Calculated properties

r2SCAN+D3(BJ) predicts that C₂₄H₁₂Cl₄N₄O₂S₈ (P-1, #2) has a conventional cell volume (Z = 1) of 684.3 Å³ and a volume per atom of 12.67 Å³.
PET-OMAD-S (machine-learned potential) gives Ga₂AlSc₃N₆ (C2/m, #12) a conventional cell volume (Z = 2) of 242.3 Å³.
r2SCAN gives SnNi (P6₃/mmc, #194) a conventional cell volume (Z = 2) of 68.01 Å³.
MACE-MPA-0 (machine-learned potential) predicts that H₂TaNbO₆ (R3, #146) has a conventional cell volume (hexagonal axes) of 278.8 Å³ and a number of atoms in the cell of 30.
r2SCAN gives ZnTiN2 (P3m1) a conventional cell volume (4 atoms) of 42.32 Å³ and a volume per atom of 10.58 Å³.
SevenNet-l3i5 (machine-learned potential) predicts that InGa₂BAs₄ (Pm, #6) has a conventional cell volume (8 atoms) of 178.8 Å³.
optB86b-vdW predicts that YSBr (Pmmn, #59) has a conventional cell volume of 173.5 Å³, a number of atoms in the cell of 6 and a volume per atom of 28.92 Å³.
HSE06 gives MgYZn2Hg (I-4m2) a conventional cell volume of 207.8 Å³ and a number of formula units Z of 2.
rev-vdW-DF2 predicts that Lu4N2Se3 (C2/m) has a conventional cell volume of 383.9 Å³, a number of atoms in the cell of 18 and a volume per atom of 21.33 Å³.
PBEsol gives Ta6Cr2MoCo3 (Immm) a conventional cell volume (Z = 2) of 347.3 Å³.
r2SCAN gives SnMnS₂ (Pmmn, #59) a conventional cell volume (Z = 2) of 198.1 Å³.
MACE-MPA-0 (machine-learned potential) predicts that HgZnSeTe (R3m) has a conventional cell volume (hexagonal axes) of 363.0 Å³, a number of atoms in the cell of 12 and a volume per atom of 30.25 Å³.
HSE06 gives In₃Mn₂ (P4/m, #83) (remark: not the ground state) a conventional cell volume (Z = 2) of 213.9 Å³.
HISS gives GaInNAs (Pmc2₁, #26) a conventional cell volume (Z = 2) of 145.8 Å³ and a volume per atom of 18.23 Å³.
HSE06 gives Ga₂Cu₂YMg (P-3m1, #164) a conventional cell volume of 106.4 Å³ and a number of atoms in the cell of 6.
r2SCAN predicts that aluminium nitride (F-43m, #216) has a conventional cell volume of 83.29 Å³ and a number of formula units Z of 4.
r2SCAN predicts that BaSr4Au2O8 (I4/mmm) has a conventional cell volume of 468.3 Å³ and a number of atoms in the cell of 30.
r2SCAN+rVV10 gives Bi₂ZnPtCs₂ (P-4m2, #115) a conventional cell volume of 207.8 Å³ and a number of atoms in the cell of 6.
PBE gives Zr3N4 (I-43d) a conventional cell volume of 449.1 Å³ and a number of formula units Z of 4.
r2SCAN predicts that calcium ferrite-type CaAl₂O₄ (Pnma, #62) has a conventional cell volume of 262.6 Å³ and a number of formula units Z of 4.
PBEsol predicts that Sn₄AuCu₃Sr₂ (P1, #1) has a conventional cell volume of 224.9 Å³, a number of atoms in the cell of 10 and a volume per atom of 22.49 Å³.
r2SCAN gives NpAuBaO₆ (C2, #5) a conventional cell volume of 312.8 Å³, a number of formula units Z of 2 and a volume per atom of 17.38 Å³.
r2SCAN predicts that Bi₃GaSe₂Te₄ (Imm2, #44) has a conventional cell volume (Z = 2) of 620.2 Å³ and a volume per atom of 31.01 Å³.
r2SCAN predicts that NiNbGe (I4/mmm, #139) has a conventional cell volume of 171.0 Å³, a number of atoms in the cell of 12 and a volume per atom of 14.25 Å³.
PBEsol gives Ag2Ga2TeSe3 (C2) a conventional cell volume of 409.6 Å³ and a number of formula units Z of 2.
r2SCAN predicts that Al₃GaPSb₃ (Cm, #8) has a conventional cell volume (16 atoms) of 429.9 Å³.
r2SCAN predicts that TlCl₂ (I4₁/a, #88) has a conventional cell volume (Z = 8) of 764.9 Å³.
r2SCAN predicts that Th₃CuPO₅ (P3m1, #156) has a conventional cell volume of 159.2 Å³, a number of atoms in the cell of 10 and a volume per atom of 15.92 Å³.
PBE predicts that MnCrAs₂ (P2₁/m, #11) has a conventional cell volume of 119.9 Å³ and a number of formula units Z of 2.
B3LYP predicts that Sn₃Ce (Pm-3m, #221) has a conventional cell volume (Z = 1) of 114.2 Å³.
GFN1-xTB (tight binding) predicts that Ga₂PAs (Pmn2₁, #31) has a conventional cell volume of 185.7 Å³ and a number of formula units Z of 2.
LDA predicts that Sn₂CdAs₂ (R-3m, #166) has a conventional cell volume (hexagonal axes) of 350.8 Å³ and a number of atoms in the cell of 15.